Computed values

formula & symmetry & system & functional & remark & result \\
\hline
Mg4InSn5 & P4/mmm, No. 123 & - & r2SCAN & - & maximum ρλ over the transport axes 15.4 ×10⁻¹⁶ Ω m² \\
Rb2OsBr4Cl2 & C2/m & - & r2SCAN+rVV10 & - & total magnetic moment per atom 0.00 Bohr magnetons per atom \\
Sc2Zn5Ga & Cmcm & - & r2SCAN & - & maximum ρλ over the transport axes 21.7 ×10⁻¹⁶ Ω m² \\
TaTi2S2Se4 & Cm, No. 8 & -1% isotropic strain within the (001) plane & r2SCAN+D3(BJ) & - & a-axis lattice constant 5.963 angstrom; lattice parameter b 10.32 angstrom; c lattice constant 6.072 angstrom; ρ_calc 5.833 g/cm3; mean nearest-neighbour (NN) spacing 2.476 angstrom; shortest center-to-vertex distance in the Ta coordination polyhedron 2.426 angstrom \\
D019 WCo3 & P63/mmc & - & r2SCAN + spin-orbit coupling & - & orbital magnetic moment of cobalt with spins along [210] 0.052 μB; Co orbital moment for magnetization along the b axis 0.054 μB \\
LiEuAsS3 & P2_1/c, No. 14 & - & r2SCAN & - & Eu magnetic moment 6.79 μB \\
TmBi2O4I & P4/mmm & - & HSE06 & - & total magnetic moment per atom 0.25 Bohr magnetons per atom \\
MgCd4Te5 & I-4m2, No. 119 & - & r2SCAN+rVV10 and r2SCAN & - & strongest infrared line wavenumber 242 cm⁻¹; intensity of the strongest IR band 351 km/mol; total integrated IR intensity 1506 km/mol; largest ω_LO among the polar modes 281 cm⁻¹ \\
ScInS2 & R-3m, No. 166 & Sc-on-In antisite defect & r2SCAN with HSE06 band edges & further charges may be stable & (2+/0) CTL above the VBM 0.44 eV; (2+/0) CTL below the CBM 0.39 eV \\
CrSI & Pmmn, No. 59 & - & r2SCAN+rVV10 & - & depth of the other spin channel's band edge below the valence band maximum 0.19 eV; opposite-spin conduction band edge above the CBM 1.06 eV \\
HS2IO8 & P2_1/c, No. 14 & - & r2SCAN+rVV10 & - & elastic modulus c46 1.2 GPa \\
AmS2O9 & P-1 & - & r2SCAN & - & density of states effective mass for electrons 12 mₑ; effective density of states at the conduction band edge at 300 K 1.1e+21 per cm³; energy separation to the next conduction band of the same spin 0.02 eV; separation between the spin-up and spin-down conduction band minima 0.84 eV; hole effective mass m_p* 14 mₑ; valence band DOS mass 9.9 mₑ \\